First-principles data

| Formula | Symmetry | Theory | Result |
|---|---|---|---|
| C16H14N2O4S | P-1 | r2SCAN+rVV10 | unit cell volume 714.1 Å³; number of atoms in the cell 74 |
| BiSb3S6 | R3m, No. 160 | PET-OMat-S+D3(BJ) (machine-learned potential) | unit cell volume (hexagonal axes) 727.6 Å³; number of atoms in the cell 30 |